Computed values

Ca3Th2ZrN6 in C2/m was studied in HSE06, where its calculated E_g equals 1.9 eV.
Within r²SCAN, Ba2 Ga3 Pd1 Pt4 in P-4m2, #115 is found to have a calculated E_g of 0.0 eV.
Within r²SCAN, ordered In0.6Al0.2Ga0.2P0.4As0.6 in Pm, #6 (-1.6% [001] uniaxial strain) is found to have a calculated E_g of 0.7 eV.
Ga7 La2 Ni1 in P-4m2, #115 was studied in r²SCAN, where its calculated E_g equals 0.0 eV.
Al2 Au1 Ba1 Ge1 in I4mm, #107 was studied in HSE06, where its calculated E_g equals 0.0 eV.
Bi12 Hf1 O20 in I23, #197 was studied in HSE06, where its calculated E_g equals 3.5 eV.
Na2Rh in Fm-3m (at 3 GPa) was studied in r²SCAN, where its calculated E_g equals 0.0 eV.
C2 Fe3 in Cmcm, #63 was studied in rev-vdW-DF2, where its calculated E_g equals 0.0 eV.
Cs1 Mo1 O6 Se1 in P312, #149 (in the CsMoTeO6 lattice) was studied in HSE06, where its calculated E_g equals 0.0 eV.
Within RS-DDH, Cu2SiSe3 in Cc is found to have a calculated E_g of 1.2 eV.
BaTiO3 in Amm2 (+2.25% shear strain between [001] and [010]) was studied in LDA, where its calculated E_g equals 2.1 eV. In the lab, BaTiO3 (P4mm) shows a band gap of 3.1 eV (undoped, approximate).
Within HSE06, AcOCl (actinium oxychloride) in P4/nmm, #129 is found to have a calculated E_g of 5.8 eV.